Computed values

Au4InSn2Bi in I4/mmm, tetragonal by r2SCAN -> absorption of a small sphere in water (400 to 700 nm) 7.0 μm²/μm³, absorption of a small sphere in water (700 to 1350 nm) 1.6 μm²/μm³
CaCu2Ga in P6_3/mmc, hexagonal by r2SCAN -> absorption of a small sphere in water (400 to 700 nm) 38 μm²/μm³, absorption of a small sphere in water (700 to 1350 nm) 3.0 μm²/μm³
Y6Sn2SbSe3 in C2/m, monoclinic by r2SCAN+rVV10 -> absorption of a small sphere in water (400 to 700 nm) 16 μm²/μm³, absorption of a small sphere in water (700 to 1350 nm) 7.5 μm²/μm³
Ra4SbBr4 in C2/m, monoclinic by r2SCAN+rVV10 -> absorption of a small sphere in water (400 to 700 nm) 8.7 μm²/μm³, absorption of a small sphere in water (700 to 1350 nm) 8.4 μm²/μm³